## Ga4Nb5 in No. 193
r2SCAN results
electronic density of states at the Fermi level N(E_F): 0.37 per eV per atom

## Pd8LaP2 in No. 12
r2SCAN results
electronic density of states at the Fermi level N(E_F): 0.38 per eV per atom

## Co7Ti2 in No. 69
r2SCAN results
electronic density of states at the Fermi level N(E_F): 0.85 per eV per atom

## Ir2PdF9 in No. 150
r2SCAN results
electronic density of states at the Fermi level N(E_F): 0.36 per eV per atom

## RuYSi3 in No. 107
r2SCAN results
electronic density of states at the Fermi level N(E_F): 0.36 per eV per atom

## Rh6MnSiAs3 in No. 187
r2SCAN results
electronic density of states at the Fermi level N(E_F): 0.41 per eV per atom

## Si7C in P-43m
r2SCAN results
electronic density of states at the Fermi level N(E_F): 0.024 per eV per atom

## IrNiY2B2N2 in No. 115
r2SCAN results
electronic density of states at the Fermi level N(E_F): 0.32 per eV per atom